Q: What does r²SCAN + SOC give for CoAs (Pnma)?
A: The anisotropy energy E_ani is 0.0042 meV per magnetic atom and the magnetization due to electron spin is 0.15 T.

Q: What does r²SCAN give for monoclinic CuZn2Ga8 (C2/m)?
A: The Ga 4p orbital occupancy per atom is 2.1 and the occupied Ga 4p band centre relative to E_F is -4.02 eV.

Task: estimate the r²SCAN+U result for Mg2Co3O8 (P63mc).
Answer: average electron effective mass 2.80 mₑ

Q: What does r²SCAN+rVV10 give for orthorhombic ordered Mg0.75Hg0.25Se (Pmn2_1) (300 K)?
A: The phonon frequency below which 50% of the heat is carried for a grain size of 100 nm is 63 cm^-1 and the phonon frequency below which 90% of the heat is carried for a grain size of 100 nm is 109 cm^-1.

Q: What does r²SCAN give for tetragonal ZrGeO4 (zirconium germanate) (I4_1/a) (under biaxial strain of +1.6% in the (100) plane, other dimensions fixed)?
A: The strain energy is 8.142 meV per atom and the mean in-plane stress σ_∥ (positive = tensile) is 7.466 GPa.

Q: What does r²SCAN give for monoclinic SrPd(PO4)2 (C2/c)?
A: The elastic constant C46 is 16.8 GPa.

Task: estimate the r²SCAN result for tetragonal MnPd3Zn12 (P4/mmm).
Answer: Mn 3d PDOS at E_F (states/eV/Mn atom) 0.85, Pd 4d PDOS at E_F (states/eV/Pd atom) 0.15 and Zn 3d PDOS at E_F (states/eV/Zn atom) 0.007

Task: estimate the HSE result for a vacancy on the aluminum sublattice in orthorhombic K2LiAlP2 (Ibam) (remark: further charges may be stable).
Answer: (2−/−) defect level above the top of the valence band 1.09 eV, (2−/−) defect level below the bottom of the conduction band 1.56 eV, (3−/2−) defect level above the top of the valence band 1.40 eV and (3−/2−) defect level below the bottom of the conduction band 1.24 eV

Q: What does r²SCAN+rVV10 give for a random alloy of CuGaTe1.792Se0.208 (I-42d)?
A: The atomic volume is 26.3 A^3/atom.

Task: estimate the r²SCAN+rVV10 result for orthorhombic La2YZnTe5 (Cmc2_1).
Answer: average Bader volume of La 23.8 Å3, average Bader volume of Y 16.5 Å3, average Bader volume of Zn 15.6 Å3 and average Bader volume of Te 39.0 Å3

Task: estimate the r²SCAN result for orthorhombic ScGa5As (Pmmm).
Answer: atomic volume 20.5 A^3/atom

Q: What does r²SCAN give for monoclinic Zn2In3Ga4 (C2/m)?
A: The Ga 4s orbital occupancy per atom is 1.2, the occupied Ga 4s band centre relative to E_F is -5.96 eV, the Ga 4p orbital occupancy per atom is 2.2 and the occupied Ga 4p band centre relative to E_F is -3.61 eV.